Task: estimate the r2SCAN+D3(BJ) result for monoclinic Ga2Se2S3 (C2/m, no. 12).
Answer: unit cell volume 318.3 Å³, number of atoms in the cell 14 and volume per atom 22.74 Å³

Q: What does r2SCAN+rVV10 give for β-triniobium octabromide?
A: The unit cell volume (hexagonal axes, Z = 6) is 1701 Å³.

Q: What does EAM (force field) give for Fe5Ag2Pt2Ni (Pmm2)?
A: The unit cell volume (Z = 1) is 131.8 Å³.

Task: estimate the r2SCAN result for Rh3Si (Pnma).
Answer: unit cell volume (Z = 4) 213.4 Å³ and volume per atom 13.34 Å³

Task: estimate the PBEsol result for pseudobrookite magnesium dititanate.
Answer: unit cell volume 361.5 Å³, number of atoms in the cell 32 and volume per atom 11.30 Å³

Q: What does PBEsol give for cubic ordered Hf0.75Zr0.25N (Pm-3m, no. 221)?
A: The unit cell volume (8 atoms) is 91.48 Å³ and the volume per atom is 11.43 Å³.

Task: estimate the PBEsol result for tetragonal Ca2Ru2Al2B (I4/mmm, no. 139).
Answer: unit cell volume 265.2 Å³ and number of formula units Z 2

Task: estimate the PET-OMat-S (machine-learned potential) result for MnFe3Si4 (R3).
Answer: unit cell volume (hexagonal axes, 24 atoms) 266.1 Å³